Simulation summary

1. Se0.62Te0.31Ge0.07 glass: r²SCAN+rVV10 (remark: a learned potential made the glass) vibrational contribution to the entropy at room temperature 5.53 k_B per atom, E_ZPE 22.3 meV per atom
2. aluminum boron silicon oxynitride glass (Al0.39B0.32Si0.29O0.674N0.647): r²SCAN+rVV10 (remark: a learned potential made the glass) vibrational contribution to the entropy at room temperature 1.34 k_B per atom, E_ZPE 111 meV per atom
3. SiO2-B2O3-K2O-CaO-MgO glass (molar ratio 65:5:17.6:7.5:4.9): r²SCAN+rVV10 (remark: a learned potential made the glass) vibrational contribution to the entropy at room temperature 2.26 k_B per atom, E_ZPE 89.9 meV per atom
4. non-crystalline Ta0.68B0.32: r2SCAN (remark: a learned potential made the glass) vibrational contribution to the entropy at room temperature 3.49 k_B per atom, E_ZPE 48.8 meV per atom
5. Se0.31Ge0.28As0.26Sb0.15 glass: r²SCAN+rVV10 (remark: a learned potential made the glass) vibrational contribution to the entropy at room temperature 4.80 k_B per atom, E_ZPE 26.6 meV per atom
6. S0.72Ag0.21Sb0.07 glass: r²SCAN+rVV10 (remark: a learned potential made the glass) vibrational contribution to the entropy at room temperature 4.39 k_B per atom, E_ZPE 35.3 meV per atom
7. amorphous Fe56B24Si20: r2SCAN (remark: a learned potential made the glass) vibrational contribution to the entropy at room temperature 2.68 k_B per atom, E_ZPE 55.4 meV per atom
8. non-crystalline Fe0.63Ni0.23Hf0.14: r2SCAN (remark: a learned potential made the glass) vibrational contribution to the entropy at room temperature 3.85 k_B per atom, E_ZPE 33.6 meV per atom
9. Si0.75K0.25O1.63 glass: r²SCAN+rVV10 (remark: a learned potential made the glass; the cells have voids) vibrational contribution to the entropy at room temperature 2.08 k_B per atom, E_ZPE 94.4 meV per atom
10. Zn0.72Ge0.28O1.28 glass: r²SCAN+rVV10 (remark: a learned potential made the glass) vibrational contribution to the entropy at room temperature 2.67 k_B per atom, E_ZPE 65.0 meV per atom
11. Sn0.5Zn0.34Al0.16O1.58 glass: r²SCAN+rVV10 (remark: a learned potential made the glass) vibrational contribution to the entropy at room temperature 2.37 k_B per atom, E_ZPE 69.0 meV per atom
12. Te0.52As0.48 glass: r²SCAN+rVV10 (remark: a learned potential made the glass) vibrational contribution to the entropy at room temperature 5.52 k_B per atom, E_ZPE 21.5 meV per atom
13. silicon boron oxynitride glass (Si0.81B0.19O1.739N0.111): r²SCAN+rVV10 (remark: a learned potential made the glass) vibrational contribution to the entropy at room temperature 1.62 k_B per atom, E_ZPE 110 meV per atom
14. aluminum hafnium silicon oxynitride glass (Al0.52Hf0.32Si0.16O1.491N0.166): r²SCAN+rVV10 (remark: a learned potential made the glass) vibrational contribution to the entropy at room temperature 1.88 k_B per atom, E_ZPE 85.5 meV per atom
15. aluminum silicon oxynitride glass (Al0.65Si0.35O1.218N0.305): r²SCAN+rVV10 (remark: a learned potential made the glass) vibrational contribution to the entropy at room temperature 1.52 k_B per atom, E_ZPE 97.3 meV per atom
16. amorphous Si15Sb9Te76: r²SCAN+rVV10 (remark: a learned potential made the glass) vibrational contribution to the entropy at room temperature 5.65 k_B per atom, E_ZPE 22.9 meV per atom
17. InZnOx glass (In:Zn = 55:45): r²SCAN+rVV10 (remark: a learned potential made the glass) vibrational contribution to the entropy at room temperature 2.80 k_B per atom, E_ZPE 58.1 meV per atom
18. silicon-boron-nitrogen-hydrogen glass (11 at.% Si, 39 at.% B, 27 at.% N and 23 at.% H, ρ = 2.801 g/cm³): r²SCAN+rVV10 (remark: a learned potential made the glass; the glass is under strong stress) vibrational contribution to the entropy at room temperature 0.726 k_B per atom, E_ZPE 168 meV per atom
19. amorphous Mo52W25Ni14Co9: r2SCAN (remark: a learned potential made the glass; some cells are partly ordered) vibrational contribution to the entropy at room temperature 4.15 k_B per atom, E_ZPE 30.1 meV per atom
20. amorphous Si89Mg11 oxide: r²SCAN+rVV10 (remark: a learned potential made the glass) vibrational contribution to the entropy at room temperature 1.72 k_B per atom, E_ZPE 102 meV per atom
21. amorphous Hf91La9 oxide: r²SCAN+rVV10 (remark: a learned potential made the glass) vibrational contribution to the entropy at room temperature 2.50 k_B per atom, E_ZPE 66.0 meV per atom
22. Zn0.46Ga0.35Sn0.19O1.36 glass: r²SCAN+rVV10 (remark: a learned potential made the glass) vibrational contribution to the entropy at room temperature 2.55 k_B per atom, E_ZPE 65.0 meV per atom
23. silicon aluminum oxynitride glass (Si0.89Al0.11O0.993N0.635): r²SCAN+rVV10 (remark: a learned potential made the glass) vibrational contribution to the entropy at room temperature 1.44 k_B per atom, E_ZPE 106 meV per atom
24. Y0.72Al0.15Hf0.13O1.57 glass: r²SCAN+rVV10 (remark: a learned potential made the glass) vibrational contribution to the entropy at room temperature 2.43 k_B per atom, E_ZPE 64.5 meV per atom
25. Si0.76Sr0.14Al0.05B0.05O1.81 glass: r²SCAN+rVV10 (remark: a learned potential made the glass) vibrational contribution to the entropy at room temperature 1.89 k_B per atom, E_ZPE 99.3 meV per atom
26. silicon-nitrogen-hydrogen glass (46 at.% Si, 46 at.% N and 8 at.% H, ρ = 2.984 g/cm³): r²SCAN+rVV10 (remark: a learned potential made the glass) vibrational contribution to the entropy at room temperature 1.24 k_B per atom, E_ZPE 116 meV per atom
27. amorphous Si88N12 at 2.424 g/cm³: r²SCAN+rVV10 (remark: a learned potential made the glass) vibrational contribution to the entropy at room temperature 2.25 k_B per atom, E_ZPE 67.3 meV per atom
28. non-crystalline Fe0.86Hf0.08C0.06: r2SCAN (remark: a learned potential made the glass) vibrational contribution to the entropy at room temperature 3.56 k_B per atom, E_ZPE 38.3 meV per atom
29. Si0.38Se0.33As0.29 glass: r²SCAN+rVV10 (remark: a learned potential made the glass) vibrational contribution to the entropy at room temperature 3.82 k_B per atom, E_ZPE 41.0 meV per atom
30. C0.65B0.25N0.1 glass (ρ = 2.802 g/cm³): r²SCAN+rVV10 (remark: a learned potential made the glass) vibrational contribution to the entropy at room temperature 0.629 k_B per atom, E_ZPE 155 meV per atom
31. N-B-Si glass (35 at.% B and 29 at.% Si, balance N, ρ = 2.561 g/cm³): r²SCAN+rVV10 (remark: a learned potential made the glass) vibrational contribution to the entropy at room temperature 1.31 k_B per atom, E_ZPE 118 meV per atom
32. Se0.575Ge0.325As0.1 glass: r²SCAN+rVV10 (remark: a learned potential made the glass) vibrational contribution to the entropy at room temperature 4.77 k_B per atom, E_ZPE 27.9 meV per atom